| Crystal | Space group | Theory | Result |
|---|---|---|---|
| tungsten chromium carbide (WCr22C6) | Fm-3m | r2SCAN | Cr–C nearest-neighbor distance 2.13 angstrom; closest Cr–Cr contact distance 2.38 angstrom; W–Cr nearest-neighbor distance 2.60 angstrom |
| rubidium uranium bromide (Rb2UBr5) | Pnma | r2SCAN+U | U–Br nearest-neighbor distance 2.96 angstrom; Rb–Br nearest-neighbor distance 3.44 angstrom |
| Hf6ZrAl intermetallic | Amm2 | r2SCAN | Hf–Al nearest-neighbor distance 3.05 angstrom; closest Hf–Hf contact distance 3.08 angstrom; Hf–Zr nearest-neighbor distance 3.10 angstrom |
| AuY8Sb3Te4 | R-3m | r2SCAN+rVV10 | Y–Au nearest-neighbor distance 2.92 angstrom; Y–Sb nearest-neighbor distance 3.02 angstrom; Y–Te nearest-neighbor distance 3.11 angstrom |
| CsRb4K3F8 | R-3m | r2SCAN | K–F nearest-neighbor distance 2.73 angstrom; Rb–F nearest-neighbor distance 2.73 angstrom; Cs–F nearest-neighbor distance 2.86 angstrom |
| W5Mo | Cmmm | r2SCAN | W–Mo nearest-neighbor distance 2.74 angstrom; closest W–W contact distance 2.74 angstrom |
| sodium strontium lanthanum hydride (NaSrLaH6) | P3 | r2SCAN | Na–H nearest-neighbor distance 2.35 angstrom; La–H nearest-neighbor distance 2.38 angstrom; Sr–H nearest-neighbor distance 2.49 angstrom |
| scandium(III) sulfide | Pnma | r2SCAN | Sc–S nearest-neighbor distance 2.49 angstrom |